Calculations on wurtzite-stannite Cu2HgGeS4 with r2SCAN meta-GGA yield a unit cell volume of 318.4 Å³ and a number of atoms in the cell of 16. Calculations on the lithium fluoride LiF (Fm-3m, no. 225) with r²SCANh yield a unit cell volume (8 atoms) of 62.88 Å³ and a volume per atom of 7.860 Å³.